DFT results

PBEsol run on B1 Be2 Cu1 S4 (space group Pmn2₁, orthorhombic) finished: unit cell volume = 223.8 Å³, number of atoms in the cell = 16, volume per atom = 13.99 Å³
r2SCAN run on Ba3RuO6 (space group P21/c) finished: conventional cell volume = 333.8 Å³, number of formula units Z = 2
PBEsol run on PrPd5Cu2 (space group I4/mmm) finished: cell volume V (Z = 2) = 247.0 Å³
LDA run on C1 N3 V2 Zr2 (space group Cmmm, orthorhombic) finished: volume of the conventional unit cell (16 atoms) = 165.5 Å³
r2SCAN+U run on Cr1 Ir1 O6 Sn1 (space group P4₂nm, tetragonal) finished: volume of the conventional unit cell (18 atoms) = 196.2 Å³
rev-vdW-DF2 run on Se (space group Pbam, orthorhombic) finished: volume of the unit cell (4 atoms) = 92.23 Å³
LDA run on F1 Nb1 Se2 (space group Amm2, orthorhombic) finished: cell volume (Z = 4) = 405.4 Å³, volume per atom = 25.34 Å³
EAM (force field) run on Ag1 Cu1 Pt1 (space group F4̄3m, cubic) finished: cell volume (Z = 4) = 191.1 Å³
HSE06 run on α-RbN3 (space group I4/mcm) finished: unit-cell volume (16 atoms) = 309.1 Å³
PBEsol run on C3 Nb1 V3 W2 (space group R3, rhombohedral) finished: unit cell volume (hexagonal axes, 27 atoms) = 316.1 Å³, volume per atom = 11.71 Å³
LDA run on Cd1 S4 Sn3 (space group P4mm, tetragonal) finished: unit cell volume (8 atoms) = 184.6 Å³
PET-OMat-S (machine-learned potential) run on Nb1 O2 (space group I4₁/a, tetragonal) finished: unit cell volume (48 atoms) = 589.0 Å³
PBEsol run on As2 Ni1 (space group Fm3̄m, cubic) finished: volume of the unit cell = 193.3 Å³, number of formula units Z = 4
HISS run on Ag1 Al2 Cu1 Te4 (space group I4̄2m, tetragonal) finished: cell volume (16 atoms) = 461.7 Å³, volume per atom = 28.86 Å³
r2SCAN+D3(BJ) run on C1 Hf3 N2 (space group P3̄m1, trigonal) finished: cell volume V (Z = 1) = 70.83 Å³
r2SCAN run on Ca1 Cu4 La1 (space group Immm, orthorhombic) finished: volume of the unit cell (Z = 2) = 240.6 Å³
r2SCANh run on Cu16 Mg7 Pd1 S8 Se24 Si8 (space group Cm, monoclinic) finished: cell volume = 2678 Å³, number of formula units Z = 2
PBE run on Sr2TiSnO6 (space group Fm-3m) finished: unit cell volume (Z = 4) = 522.4 Å³
r2SCAN run on B20 PdGa finished: unit cell volume = 118.0 Å³, number of formula units Z = 4
PET-OMat-S (machine-learned potential) run on La3 P1 Se2 (space group C2/m, monoclinic) finished: cell volume = 676.6 Å³, number of atoms in the cell = 24
SevenNet-l3i5 (machine-learned potential) run on ordered Sn₀.₁₂₅Ge₀.₁₂₅Si₀.₇₅O₂ (space group Immm, orthorhombic) finished: volume of the conventional unit cell (48 atoms) = 419.4 Å³, volume per atom = 8.738 Å³
TM run on ordered Hg₀.₂₅Mg₀.₇₅Te₀.₂₅Se₀.₇₅ (space group Amm2, orthorhombic) finished: volume of the conventional unit cell = 450.7 Å³, number of atoms in the cell = 16, volume per atom = 28.17 Å³
r2SCAN run on Cu3SbTe4 (space group I-42m) finished: unit cell volume = 446.4 Å³, number of atoms in the cell = 16, volume per atom = 27.90 Å³
AM05 run on B1 TaC finished: unit cell volume (Z = 4) = 87.16 Å³